1. Mg2InSbO6 [R3, rhombohedral]: r2SCAN meta-GGA density 5.65 g/cm³, energy above competing phases -3 meV/atom, cohesive energy 4.79 eV/atom; vs experiment: Mg2InSbO6 (rhombohedral Mg3TeO6 type, R-3): density = 5.43 g/cm³ (X-ray density)
2. Mn3Co3Sb2 [R-3m, rhombohedral]: r2SCAN meta-GGA density 7.85 g/cm³, cohesive energy 3.77 eV/atom, states at Fermi level 0.59 per eV per atom
3. RbAu [Pm-3m]: r2SCAN meta-GGA density 6.82 g/cm³, energy above competing phases 24 meV/atom, cohesive energy 2.39 eV/atom; vs experiment: density = 6.78 g/cm³ (CsCl type)
4. ScPtSn [P-62m, hexagonal]: r2SCAN meta-GGA density 10.16 g/cm³, states at Fermi level 0.35 per eV per atom
5. Be3B2O3N2 [Cmc2_1, orthorhombic]: DFT (PBE) density 3.16 g/cm³, energy above competing phases 101 meV/atom, cohesive energy 6.40 eV/atom
6. Gd2Cu9Al8 [R-3m, rhombohedral]: r2SCAN meta-GGA density 6.50 g/cm³, energy above competing phases 22 meV/atom, cohesive energy 4.15 eV/atom, states at Fermi level 0.37 per eV per atom
7. AuGa9 [R32]: r2SCAN meta-GGA density 7.07 g/cm³, energy above competing phases 179 meV/atom, cohesive energy 2.79 eV/atom, states at Fermi level 0.37 per eV per atom
8. ferric borate [P-31c, trigonal]: r2SCAN meta-GGA density 4.23 g/cm³, energy above competing phases 29 meV/atom, cohesive energy 5.96 eV/atom; vs experiment: FeBO3 (trigonal, R-3c): density = 4.28 g/cm³ (298 K, X-ray density)
9. α-zirconium nitride iodide [Pmmn, orthorhombic]: vdW-DF-cx density 5.36 g/cm³, energy above competing phases 16 meV/atom; vs experiment: density = 5.31 g/cm³ (FeOCl type, X-ray density, X-ray powder diffraction)
10. RbAu4Sn5 [P63/mmc]: r2SCAN meta-GGA density 9.08 g/cm³, energy above competing phases 40 meV/atom, cohesive energy 3.25 eV/atom, states at Fermi level 0.32 per eV per atom
11. LaNiN [P42/mmc]: r2SCAN meta-GGA density 7.12 g/cm³, energy above competing phases 89 meV/atom, cohesive energy 5.41 eV/atom, states at Fermi level 0.33 per eV per atom
12. SrNi3O6 [C2/m]: r2SCAN meta-GGA density 4.91 g/cm³, energy above competing phases 0 meV/atom, cohesive energy 4.79 eV/atom
13. Ra2TiReO6 [P-3m1]: r2SCAN+U density 9.01 g/cm³
14. LiFeS2 [I-42d, tetragonal]: r2SCAN meta-GGA density 2.67 g/cm³, energy above competing phases -27 meV/atom, cohesive energy 3.99 eV/atom
15. KBa2VS5 [I4/mcm]: DFT (PBE) density 3.43 g/cm³, energy above competing phases 51 meV/atom, cohesive energy 4.33 eV/atom
16. Zr3Bi [I-4, tetragonal]: DFT (PBE) density 8.26 g/cm³, energy above competing phases -7 meV/atom, cohesive energy 5.54 eV/atom, states at Fermi level 0.75 per eV per atom